Crystal, Space group, Method, Result
Na2CdSe2, Ibam, r²SCAN+rVV10, conventional cell volume 512.8 Å³; number of atoms in the cell 20
Ca2La4Sn2CN, I4/mmm, PET-MAD-S 1.6 (machine-learned potential), conventional cell volume 524.8 Å³; number of formula units Z 2
InGa2As3, Imm2, DFT (PBE), conventional cell volume (Z = 2) 307.4 Å³
Rb3Pm3PaS8, R-3m, r²SCAN+rVV10, conventional cell volume (hexagonal axes) 1365 Å³; number of atoms in the cell 45